formula & space group & case & method & result \\
\hline
K2TlGa3I6 & C2/m, No. 12 & - & r2SCAN+rVV10 & shortest Ga–I distance 3.27 Å; shortest K–I distance 3.45 Å; shortest Tl–I distance 3.47 Å \\
BaLaSb2S6 & P21/c, No. 14 & - & r2SCAN+SOC & hole-band spin splitting 0.00 meV; valence-band spin-splitting coefficient α 0.00 eV Å; spin-orbit-induced spin splitting in the conduction band 0.00 meV; CB spin-splitting coefficient α 0.00 eV Å \\
VOF2 & P1 & - & r2SCAN+U shifted to the HSE06 gap & refractive index for 589 nm light polarised at an angle of 54° to the a-axis 1.99; RI at 589 nm (vibration direction 43° from b) 2.11; index of refraction at 589 nm for light polarized 43° from the c-axis 2.52 \\
C6H6CaCl2N2O & Pc, No. 7 & negative charge carriers (e⁻) & r2SCAN+SOC & largest ratio of power factor to scattering time at room temperature 5.1 ×10¹⁰ W/(m K² s) \\